Task: estimate the PET-OMat-S (machine-learned potential) result for orthorhombic SrSnO$_3$ (Pnma).
Answer: unit cell volume (Z = 4) 275.5 Å³

Q: What does HSE06+D3 give for Ga2InB3N6 (P-62m)?
A: The unit cell volume (12 atoms) is 171.2 Å³.

Task: estimate the PET-OMAD-S (machine-learned potential) result for MgZnS$_2$ (Pmmn).
Answer: unit cell volume 132.9 Å³ and number of formula units Z 2

Task: estimate the DFT-LDA result for Z-phase TaCrN.
Answer: unit cell volume (6 atoms) 63.88 Å³